First-principles data

compound, symmetry, method, result, expt.
CaGa2O4, "Ama2, #40", HSE06, electronic dielectric constant 3.04; refractive index 1.74; birefringence Δn 0.042; normal-incidence reflectivity from ε_∞ 0.073; electronic polarisability 9.24 Å³ per formula unit, "CaGa2O4 (phase not stated): refractive index = 1.778 (at 589 nm, greatest principal value)"
Sr3PtGa10O20, "C2/m, #12", HSE06, electronic dielectric constant 3.37; refractive index 1.83; birefringence Δn 0.076; normal-incidence reflectivity from ε_∞ 0.087; electronic polarisability 46.5 Å³ per formula unit, -
olivine-type CoPO4, -, HSE06, electronic dielectric constant 4.18; refractive index 2.04; birefringence Δn 0.352; normal-incidence reflectivity from ε_∞ 0.118; electronic polarisability 8.23 Å³ per formula unit, -
Bi2Te2O7, "C2/m, #12", HSE06, electronic dielectric constant 4.47; refractive index 2.11; birefringence Δn 0.357; normal-incidence reflectivity from ε_∞ 0.128; electronic polarisability 23.7 Å³ per formula unit, -
Ba2Ca2P2O, "I4/mmm, #139", r²SCAN and r²SCAN+rVV10, electronic dielectric constant 7.13; lattice contribution to the permittivity ε_latt 14.7; refractive index 2.67; birefringence Δn 0.258; normal-incidence reflectivity from ε_∞ 0.207; electronic polarisability 28.5 Å³ per formula unit, -
Na2HPO3, P21/c, r2SCAN, electronic dielectric constant 2.34; lattice contribution to the permittivity ε_latt 3.12; refractive index 1.53; birefringence Δn 0.005; normal-incidence reflectivity from ε_∞ 0.044; electronic polarisability 6.15 Å³ per formula unit, -
AgAsSeS, "Pm, #6", HSE06, electronic dielectric constant 16.7; refractive index 4.08; birefringence Δn 1.857; normal-incidence reflectivity from ε_∞ 0.368; electronic polarisability 17.8 Å³ per formula unit, -
DyP5, "P2_1/m, #11", HSE06, electronic dielectric constant 10.5; refractive index 3.25; birefringence Δn 0.178; normal-incidence reflectivity from ε_∞ 0.280; electronic polarisability 22.2 Å³ per formula unit, -
BaAg2GeSe3S, "P1, #1", r²SCAN and r²SCAN+rVV10, electronic dielectric constant 6.82; lattice contribution to the permittivity ε_latt 5.28; refractive index 2.61; birefringence Δn 0.241; normal-incidence reflectivity from ε_∞ 0.199; electronic polarisability 32.3 Å³ per formula unit, -
Ba2Ge5Si3O18, "P-6, #174", r2SCAN, electronic dielectric constant 2.94; lattice contribution to the permittivity ε_latt 5.77; refractive index 1.72; birefringence Δn 0.017; normal-incidence reflectivity from ε_∞ 0.069; electronic polarisability 35.5 Å³ per formula unit, -
Na2Cu5Si4O14, "P-1, #2", HSE06, electronic dielectric constant 2.99; refractive index 1.73; birefringence Δn 0.164; normal-incidence reflectivity from ε_∞ 0.071; electronic polarisability 28.5 Å³ per formula unit, -
Gd3OsO7, Amm2, r²SCAN and HSE06, electronic dielectric constant 4.88; lattice contribution to the permittivity ε_latt 23.1; refractive index 2.21; birefringence Δn 0.100; normal-incidence reflectivity from ε_∞ 0.142; electronic polarisability 19.7 Å³ per formula unit, -